Calculated properties

At the r²SCAN level, Ti2Co2Zn (space group P4/mbm) shows a nearest neighbours (Ti–Co) of 2.42 Å and a nearest neighbours (Co–Zn) of 2.64 Å.
According to r²SCAN, Rb3AgPb2F9 (space group P-3m1) has a nearest neighbours (Ag–F) of 2.27 Å, a nearest neighbours (Pb–F) of 2.33 Å and a nearest neighbours (Rb–F) of 3.13 Å.
At the r²SCAN level, In₃NiY₂ (space group No. 25) shows a nearest neighbours (Ni–In) of 2.60 Å, a nearest neighbours (In–In) of 2.82 Å, a nearest neighbours (Y–Ni) of 2.97 Å and a nearest neighbours (Y–In) of 3.06 Å.
According to r2SCAN+rVV10, AlScTe₃ (space group No. 40) has a nearest neighbours (Al–Te) of 2.58 Å and a nearest neighbours (Sc–Te) of 2.88 Å.
According to r²SCAN, Al₄FeY (space group No. 11) has a nearest neighbours (Fe–Al) of 2.34 Å, a nearest neighbours (Al–Al) of 2.55 Å and a nearest neighbours (Y–Al) of 3.01 Å.
According to r²SCAN, VAu (space group C2/m) has a nearest neighbours (V–V) of 2.42 Å and a nearest neighbours (V–Au) of 2.76 Å.
At the r²SCAN level, NpY₂N₄ (space group No. 55) shows a nearest neighbours (Np–N) of 2.02 Å and a nearest neighbours (Y–N) of 2.33 Å.
At the r2SCAN+rVV10 level, C11H16Cl4 (space group P21) shows a nearest neighbours (C–H) of 1.09 Å, a nearest neighbours (C–C) of 1.33 Å and a nearest neighbours (C–Cl) of 1.78 Å.
At the r²SCAN level, Pd3PtSn (space group Pnma) shows a nearest neighbours (Pd–Pd) of 2.78 Å, a nearest neighbours (Pd–Sn) of 2.78 Å and a nearest neighbours (Pd–Pt) of 2.79 Å.
At the r2SCAN+rVV10 level, ZrLaSb₃ (space group No. 57) shows a nearest neighbours (Zr–Sb) of 2.88 Å, a nearest neighbours (Sb–Sb) of 3.18 Å and a nearest neighbours (La–Sb) of 3.36 Å.
According to r²SCAN, Mo₂DyKO₈ (space group No. 60) has a nearest neighbours (Mo–O) of 1.72 Å, a nearest neighbours (Dy–O) of 2.29 Å and a nearest neighbours (K–O) of 2.71 Å.
According to r2SCAN+rVV10, ZrAgCl₆ (space group No. 12) has a nearest neighbours (Zr–Cl) of 2.41 Å and a nearest neighbours (Ag–Cl) of 2.48 Å.